SnO2(100) [P42/mnm] covered by NaBr(100) [Fm-3m], coincidence cell 2 by r2SCAN+rVV10 with HSE06 band edges => hole barrier from the film into the substrate 1.46 eV, electron barrier from the substrate into the film 3.94 eV